Computed values

At the r2SCAN meta-GGA level, YMnC2 [Amm2] shows an absorption of a small sphere in water (400 to 700 nm) of 15 μm²/μm³ and an absorption of a small sphere in water (700 to 1350 nm) of 4.5 μm²/μm³.